First-principles data

Ag2AuSiSe4 (I-42m) / r2SCAN+rVV10 / energy above hull 105 meV/atom / cohesive energy 3.39 eV/atom / states at Fermi level 0.83 per eV per atom / unenhanced Sommerfeld coefficient 15.68 mJ/(mol K²) / density 6.43 g/cm³ / formation energy with spin-orbit coupling -0.163 eV/atom
hexagonal Cr$_8$GaGe$_3$C$_4$ (P6$_3$/mmc, no. 194) / PBEsol+DMFT at 600 K with a fixed double counting / magnetic ions' share of the states at the poorer edge of the gap by DMFT, taken as 0 if there is no gap or a wide band sets it 0.00 % / electronic heat capacity coefficient by DMFT 64 mJ/(mol K²)
trigonal CaTiRuO$_6$ (P$\bar{3}$, no. 147) / r²SCAN / energy above hull 75 meV/atom / cohesive energy 5.62 eV/atom / states at Fermi level 0.46 per eV per atom / unenhanced Sommerfeld coefficient 9.81 mJ/(mol K²) / density 4.21 g/cm³
palladinite (palladium oxide) (PdO) / PET-OMAD-S (machine-learned potential) / mean linear thermal expansion coefficient at 300 K 5.492 10⁻⁶/K / mean Grüneisen parameter at 300 K 0.982 / heat capacity at constant pressure at 300 K 38.88 J/(mol K) / entropy at 298.15 K 41.78 J/(mol K); vs experiment: linear thermal expansion coefficient 7.7 10⁻⁶/K (tetragonal, along c, 293 to 1023 K), heat capacity 31.4 J/(mol K) (298 K), standard entropy 39.3 J/(mol K) (298 K)
LaCeSi (I4/mmm) / r²SCAN / energy above hull 6 meV/atom / cohesive energy 4.80 eV/atom / states at Fermi level 1.12 per eV per atom / unenhanced Sommerfeld coefficient 7.92 mJ/(mol K²) / density 6.15 g/cm³
Pt3Mn4 (R3), at 20 GPa / PBEsol+DMFT (remark: not the ground state) / electronic heat capacity coefficient γ 54.999 mJ/(mol K²)
tetragonal RhPt$_4$Cu$_4$ (I4/mmm, no. 139) / r²SCAN / energy above hull 94 meV/atom / cohesive energy 4.93 eV/atom / states at Fermi level 0.83 per eV per atom / unenhanced Sommerfeld coefficient 17.55 mJ/(mol K²) / density 15.39 g/cm³ / formation energy with spin-orbit coupling -0.071 eV/atom
monoclinic Ba$_3$CuAu (C2/m, no. 12) / r2SCAN+rVV10 / energy above hull 32 meV/atom / cohesive energy 3.21 eV/atom / states at Fermi level 0.80 per eV per atom / unenhanced Sommerfeld coefficient 9.40 mJ/(mol K²) / density 5.60 g/cm³ / formation energy with spin-orbit coupling -0.288 eV/atom